First-principles data

Q: What does r²SCAN give for hexagonal SiZr2 (space group P-62m)?
A: The single-crystal elastic constant C11 is 232 GPa, the single-crystal elastic constant C12 is 78.3 GPa, the single-crystal elastic constant C13 is 92.1 GPa, the single-crystal elastic constant C33 is 187 GPa and the single-crystal elastic constant C44 is 88.8 GPa.

Q: What does HSE06+SOC give for holes in triclinic Ca2P2O7·2H2O (remark: The holes are so heavy that they may hop rather than move in bands, which the calculation assumes)?
A: The maximum power factor divided by relaxation time at room temperature is 6.3 ×10¹⁰ W/(m K² s), the maximum power factor divided by relaxation time at 600 K is 7.2 ×10¹⁰ W/(m K² s) and the maximum power factor divided by relaxation time at 900 K is 6.9 ×10¹⁰ W/(m K² s).

Q: What does r2SCAN+rVV10 give for triclinic Br4Rb (space group P1)?
A: The V/N is 35.9 Å^3/atom.

Q: What does r2SCAN+rVV10 give for AsSeI (space group P21/c)?
A: The bulk modulus B is 13.6 GPa.

Q: What does r2SCAN+rVV10 give for Cs2Ce2US6 (space group C2/m)?
A: The m_h* along b is 24 m0 and the a-axis hole effective mass is 42 m0.

Q: What does r²SCAN give for hexagonal AsC2GaHf4 (space group P-6m2)?
A: The shear modulus G is 107 GPa, the elastic modulus (E) is 262 GPa, the negative ratio of transverse to axial strain is 0.23, the density is 11.4 g/cm³, the bulk modulus B is 161 GPa and the elastic anisotropy (universal index) is 0.08.

Task: estimate the r²SCAN result for cubic FeHfIrTi (space group F-43m).
Answer: plasma frequency 3.69 eV, rms electron group velocity at E_F 4.51 ×10⁵ m/s, ρ_0λ product 17.4 ×10⁻¹⁶ Ω m² and spin polarization of the current 73 %

Task: estimate the r²SCAN result for tetragonal Cu5GaP (space group P4/mmm).
Answer: spectral width of the hyperbolic regime 0.00 eV and average interband dielectric loss factor ε″ over the 800–2500 nm band 28